First-principles data

Q: What does r2SCAN+rVV10 give for C₁₆H₁₆O₂S (P1̄, No. 2)?
A: The average Bader charge of C is 0.06 e, the average Bader charge of H is 0.08 e, the average Bader charge of O is -1.24 e and the average Bader charge of S is 0.19 e.

Task: estimate the DFT-r2SCAN result for GdGa₆ intermetallic (P4/nbm, No. 125).
Answer: average Bader charge of Gd 1.45 e and average Bader charge of Ga -0.24 e

Task: estimate the DFT-r2SCAN result for Y2ZrAl (Imm2).
Answer: average Bader charge of Y 1.17 e, average Bader charge of Zr -0.52 e and average Bader charge of Al -1.83 e

Task: estimate the DFT-r2SCAN result for tantalum nickel silicide (Ta₂NiSi₂) (C2/m, No. 12).
Answer: average Bader charge of Ta 1.11 e, average Bader charge of Ni -1.00 e and average Bader charge of Si -0.61 e

Task: estimate the DFT-r2SCAN result for AlBaSi₄O₃N₅ (Cmc2₁, No. 36).
Answer: average Bader charge of Ba 1.63 e, average Bader charge of Al 2.55 e, average Bader charge of Si 3.22 e, average Bader charge of O -1.70 e and average Bader charge of N -2.40 e

Task: estimate the DFT-r2SCAN result for Ti₃Pd₂Al₃ intermetallic (Immm, No. 71).
Answer: average Bader charge of Ti 0.97 e, average Bader charge of Pd -1.39 e and average Bader charge of Al -0.04 e

Q: What does DFT-r2SCAN give for dysprosium rhenium oxide (Dy₃ReO₇) (C222₁, No. 20)?
A: The average Bader charge of Dy is 2.21 e, the average Bader charge of Re is 2.59 e and the average Bader charge of O is -1.32 e.

Q: What does DFT-r2SCAN give for LaMnN3 (P-1)?
A: The average Bader charge of La is 1.92 e, the average Bader charge of Mn is 1.22 e and the average Bader charge of N is -1.05 e.

Q: What does DFT-r2SCAN give for TlCuPaS4 (P21/m)?
A: The average Bader charge of Tl is 0.69 e, the average Bader charge of Cu is 0.52 e, the average Bader charge of Pa is 2.30 e and the average Bader charge of S is -0.88 e.

Q: What does r2SCAN+rVV10 give for vacancy-ordered double perovskite TiK₂Cl₆ (Fm3̄m, No. 225)?
A: The average Bader charge of K is 0.89 e, the average Bader charge of Ti is 2.11 e and the average Bader charge of Cl is -0.65 e.

Q: What does DFT-r2SCAN give for Sr₁₂RhPd₆ intermetallic (R3̄, No. 148)?
A: The average Bader charge of Sr is 1.20 e, the average Bader charge of Rh is -2.38 e and the average Bader charge of Pd is -2.01 e.

Q: What does r2SCAN+rVV10 give for RbMnAuS2 (Cmme)?
A: The average Bader charge of Rb is 0.83 e, the average Bader charge of Mn is 1.15 e, the average Bader charge of Au is 0.00 e and the average Bader charge of S is -0.99 e.

Task: estimate the DFT-r2SCAN result for Er₃Cu₄Sn₄ intermetallic (C2/m, No. 12).
Answer: average Bader charge of Er 1.55 e, average Bader charge of Cu -0.38 e and average Bader charge of Sn -0.78 e

Q: What does r2SCAN+rVV10 give for thallium telluride (Tl₂Te₃) (C2/c, No. 15)?
A: The average Bader charge of Tl is 0.45 e and the average Bader charge of Te is -0.30 e.

Q: What does DFT-r2SCAN give for iron silicide (Fe₆Si) (R3̄m, No. 166)?
A: The average Bader charge of Fe is 0.05 e and the average Bader charge of Si is -0.28 e.

Task: estimate the r2SCAN+rVV10 result for C14H21N3OS (P-1).
Answer: average Bader charge of C 0.15 e, average Bader charge of H 0.11 e, average Bader charge of O -1.26 e, average Bader charge of N -1.02 e and average Bader charge of S -0.12 e